With HSE06, we obtain for Co2NbSi3 in P-4m2 a minimum optical phonon frequency ω_min at the Γ point (imaginary modes negative) of 183.7 cm⁻¹.

Calculations on orthorhombic ScFeBa₂O₅ in Cmc2₁, No. 36 with r2SCAN yield a mean-field ordering temperature of 548 K, a Curie–Weiss θ of -535 K, an energy width of the spin-wave spectrum of 60 meV and a maximum magnon velocity of 31 km/s.

With r2SCAN, we obtain for BiAl(BO3)2 in C2 a n_b of 1.669, a refractive index with the optical electric field at polar angle 31° from the z-axis and azimuthal angle 0° from the x-axis of 1.683 and a refractive index with the optical electric field at polar angle 59° from the z-axis and azimuthal angle 180° from the x-axis of 1.816.

Calculations on Li3Ge2Cl7 in Cmc21 with r2SCAN yield a CBM effective mass of 1.50 m_0.

With r2SCAN, we obtain for the Na_Zn-Al_Zn associate in zinc oxide (remark: a level of Na_Zn may be missing) a binding energy for Al_Zn⁺ + Na_Zn⁻ → (Al_Zn-Na_Zn)⁰ (positive means attraction) of 0.58 eV.

With r2SCAN, we obtain for IrAuIn4 in P4/mmm a lightness (L*) of 75, an a* of 14, a color parameter b* of 3 and a C*_ab of 14.

With HSE06 + spin-orbit coupling, we obtain for Zn0.4375Cd0.5625S0.25Te0.75/CdSe on GaSb(001) a CBO (CdSe − Zn₀.₄₃₇₅Cd₀.₅₆₂₅S₀.₂₅Te₀.₇₅) of -0.578 eV, a VBO (Zn₀.₄₃₇₅Cd₀.₅₆₂₅S₀.₂₅Te₀.₇₅ − CdSe) of 0.632 eV, a calculated bandgap of Zn₀.₄₃₇₅Cd₀.₅₆₂₅S₀.₂₅Te₀.₇₅ of 1.334 eV and a calculated bandgap of CdSe of 1.388 eV.

Calculations on electrons in MgCdSn2As4 in I-4 with r²SCAN + spin-orbit coupling (remark: The undoped crystal's own electrons and holes change the coefficient by 10 μV/K or more up to 10¹⁸ per cm³ at 900 K, and the second set's often at heavier doping and lower temperature too. Those values hang on the gap, and on giving electrons and holes the same relaxation time. r2SCAN usually makes a gap too narrow. HSE06 gives these bands a gap of 0.80 eV) yield a (PF/τ)_max (300 K) of 0.84 ×10¹⁰ W/(m K² s), a (PF/τ)_max (600 K) of 2.3 ×10¹⁰ W/(m K² s) and a (PF/τ)_max (900 K) of 6.3 ×10¹⁰ W/(m K² s).

With HSE06+BSE, we obtain for BS in Fmm2 (on the lattice of BSe) a binding energy of the first direct exciton of 0.427 eV, a lowest bright exciton energy of 3.097 eV, a strong-absorption onset (α = 10 μm⁻¹) of 2.963 eV, a reflectivity R(λ = 589 nm) of 20.17 % and a refractive index n (λ = 589 nm) of 2.631.

With r²SCAN with HSE06 band edges, we obtain for V_O in tetragonal Au₂Sr₄BaO₈ in I4/mmm, No. 139 (in the growth that favours it most) (remark: further charges may be stable) a defect formation energy ΔH_D,q (q = +2, E_F = E_V) of 0.01 eV, a defect formation energy ΔH_D,q (q = +1, E_F = E_V) of 0.36 eV and a defect formation energy ΔH_D,q (q = 0, E_F = E_V) of 1.73 eV.

Calculations on monoclinic MoTaO₅ in C2/c, No. 15 with r²SCAN+U yield a net magnetization of 0.14 μB per atom.

Calculations on RbLaSe2 in R-3m with r²SCAN+rVV10 yield a vibrational Helmholtz free energy at 50 K of 19 meV per atom, a vibrational Helmholtz free energy at 100 K of 12 meV per atom, a vibrational Helmholtz free energy at 200 K of -16 meV per atom, a vibrational Helmholtz free energy at 298 K of -56 meV per atom, a vibrational Helmholtz free energy at 600 K of -223 meV per atom and a vibrational Helmholtz free energy at 1000 K of -504 meV per atom.